Computed values

Crystal	Space group	Case	Method	Remark	Result
SnS$_2$ (tin disulfide)	Fd$\bar{3}$m, No. 227	cobalt incorporated on the tin sublattice	r2SCAN with HSE06 band edges	further charges may be stable	zero phonon line (electron capture at charge 0) 1.22 eV; relaxation energy (electron capture at charge 0) 0.24 eV; mean phonon energy (electron capture at charge 0) 30 meV; lower bound on the Huang Rhys factor (electron capture at charge 0) 8.3; classical barrier to nonradiative capture (electron capture at charge 0) 0.97 eV; emission peak if radiative (electron capture at charge 0) 0.97 eV
Hf2ON2	I4/mmm	Nb on Hf's site	r2SCAN with HSE06 band edges	further charges may be stable	zero phonon line (hole capture at charge 0) 2.29 eV; relaxation energy (hole capture at charge 0) 0.56 eV; mean phonon energy (hole capture at charge 0) 83 meV; lower bound on the Huang Rhys factor (hole capture at charge 0) 6.7; emission peak if radiative (hole capture at charge 0) 1.73 eV